Calculated properties

CsZnTlF4 in Fmm2 | DFT (r2SCAN) | volume of the conventional unit cell 509.9 Å³ | number of formula units Z 4
CsPmMo2O8 in P-3m1 | DFT (r2SCAN) | volume of the conventional unit cell (12 atoms) 266.0 Å³